{"compound": "tetragonal MgAg6Ga", "space_group": "#123", "method": "r2SCAN", "shear modulus G [GPa]": 26.4, "elastic modulus [GPa]": 72.4, "transverse contraction ratio": 0.37, "calculated density [g/cm³]": 8.96, "incompressibility K [GPa]": 93.9, "AU": 2.9}
{"compound": "monoclinic Sr2La2MgMnO8", "space_group": "#12", "method": "r2SCAN+U", "shear modulus G [GPa]": 84.4, "elastic modulus [GPa]": 211, "transverse contraction ratio": 0.25, "calculated density [g/cm³]": 5.91, "incompressibility K [GPa]": 141, "AU": 0.03}
{"compound": "monoclinic Ti5NbC3", "space_group": "#12", "method": "r2SCAN", "shear modulus G [GPa]": 119, "elastic modulus [GPa]": 298}
{"compound": "tetragonal VCoIr2", "space_group": "#123", "method": "r2SCAN", "shear modulus G [GPa]": 175, "elastic modulus [GPa]": 433, "transverse contraction ratio": 0.24, "calculated density [g/cm³]": 15.8, "incompressibility K [GPa]": 278, "AU": 0.49}
{"compound": "tetragonal Ca9Sn3O", "space_group": "#123", "method": "r2SCAN", "shear modulus G [GPa]": 37, "elastic modulus [GPa]": 84}
{"compound": "monoclinic Sc6Mg6ReAu11Sn12", "space_group": "#6", "method": "r2SCAN", "shear modulus G [GPa]": 35, "elastic modulus [GPa]": 92}
{"compound": "MgHfZnSn", "space_group": "Pmmm", "method": "r2SCAN", "shear modulus G [GPa]": 55.4, "elastic modulus [GPa]": 138, "transverse contraction ratio": 0.24, "calculated density [g/cm³]": 8.36, "incompressibility K [GPa]": 87.8, "AU": 0.10}
{"compound": "orthorhombic Y3Pd2Zn9", "space_group": "#71", "method": "r2SCAN", "shear modulus G [GPa]": 40.0, "elastic modulus [GPa]": 105, "transverse contraction ratio": 0.32, "calculated density [g/cm³]": 7.27, "incompressibility K [GPa]": 94.7, "AU": 0.22}